Computed values

With PBEsol+DMFT, we obtain for PdB (I4₁/amd, #141) a largest paramagnetic-state d-shell local moment at long times of 0.016 Bohr magnetons, a largest instantaneous d-shell magnetic moment of 0.850 Bohr magnetons and an effective mass enhancement of 1.034. Calculations on SrLuCuTe₃ (Cmcm, #63) with r²SCAN+rVV10 yield an energy above hull (E_hull) of 0.0 meV per atom, a cohesive energy of the solid of 4.39 eV per atom, a crystal density of 6.87 g/cm^3 and a formation energy per atom including spin-orbit coupling of -1.348 eV per atom.